Computed values

Q: What does HSE give for orthorhombic ordered Ba0.25Sr0.75Se0.25Te0.75 [Amm2, #38] ((010) in-plane biaxial strain of +1%)?
A: The distance from barium to the furthest atom in its first coordination sphere is 3.494 Å and the lattice strain perpendicular to the (010) planes is -0.302 %.